Computed values

Crystal, Space group, Case, Functional, Result
monoclinic Ba2LaPaS6, P21/c, -, r2SCAN+rVV10, protactinium 5f occupation number per atom 1.7; Pa 5f-band center vs. VBM (occupied states) -0.89 eV; sulfur 3p occupation number per atom 4.8; S 3p-band center vs. VBM (occupied states) -1.28 eV
Pb5ZnS5Te, P1, "neutral S vacancy (site 1 of 5), 24-atom cell", HISS, calculated widest band gap in the vicinity of the Fermi level 0.960 eV; calculated occupied-unoccupied gap 0.960 eV
RbInS2, I4/mcm, at 300 K, r2SCAN+rVV10, 50% thermal conductivity accumulation frequency 46 cm⁻¹; 90% thermal conductivity accumulation frequency 127 cm⁻¹
KSeO2Cl, P21/m, -, r2SCAN + spin-orbit coupling, r2SCAN gap with SOC 2.25 eV
hexagonal CdScAu2Si2, P-6m2, -, SCAN, N(E) within ~0.2 eV of EF 0.307 states/eV per atom
La3N2S, P-3m1, -, MACE-MPA-0 (machine-learned potential), lowest optical phonon frequency at Γ (imaginary shown as negative) 69.66 cm⁻¹
hexagonal La7Pd5In6Ge3, P-6, -, DFT-r2SCAN, ρλ product along the least favorable axis 84.4 ×10⁻¹⁶ Ω m²
monoclinic ordered BeSiAs0.5P1.5, C2, "point defect C_P, Wyckoff site 2b, x = 0, y = 0.23, z = 0.5", r2SCAN with HSE06 band edges, (0/-1) level relative to the valence band maximum 0.06 eV; (0/-1) level's depth below the conduction band minimum 1.62 eV